Calculated properties

At the PET-MAD-S 1.6 (machine-learned potential) level, Sn3SSe2 (space group P-3m1, trigonal) shows a unit cell volume of 159.0 Å³ and a number of atoms in the cell of 6.

At the GGA-PBEsol level, Mn2FeGe3 (space group Cmmm, orthorhombic) shows a unit cell volume of 171.2 Å³, a number of atoms in the cell of 12 and a volume per atom of 14.27 Å³.

According to r2SCAN meta-GGA, Y5Sc4Rh4 (space group I4/m, tetragonal) has a unit cell volume of 593.8 Å³ and a number of formula units Z of 2.

At the DFT-LDA level, Cd2ZnTe3 (space group Imm2, orthorhombic) shows a unit cell volume of 376.0 Å³, a number of formula units Z of 2 and a volume per atom of 31.34 Å³.

According to DFT-LDA, Ba6PbSnO2 (space group P4/mmm, tetragonal) has a unit cell volume of 308.5 Å³ and a number of atoms in the cell of 10.

At the r2SCAN meta-GGA level, Sc2CoRh (space group Fm-3m) shows a unit cell volume of 257.9 Å³ and a number of formula units Z of 4.

According to DFT-LDA, CoNiAgCu (space group Pmm2, orthorhombic) has a unit cell volume of 47.30 Å³ and a number of atoms in the cell of 4.

At the GGA-PBE level, NaReS4 (space group I4_1/amd, tetragonal) shows a unit cell volume (Z = 4) of 699.6 Å³.

According to GGA-PBEsol, TiVS2 (space group P-3m1, trigonal) has a unit cell volume (4 atoms) of 54.11 Å³.

According to HSE06 hybrid DFT, K2In (space group P6/mmm, hexagonal) has a unit cell volume of 126.8 Å³ and a number of formula units Z of 1.

At the r²SCAN+rVV10 level, LaBi2ScO6 (space group P1) shows a unit cell volume of 1176 Å³, a number of atoms in the cell of 80 and a volume per atom of 14.70 Å³.

At the r2SCAN meta-GGA level, YPtCu4 (space group F-43m, cubic) shows a unit cell volume of 343.0 Å³ and a number of formula units Z of 4.